r²SCAN gives the ZrGe/4H-SiC (000-1) interface an areal energy density of the interface of 1.97 J/m².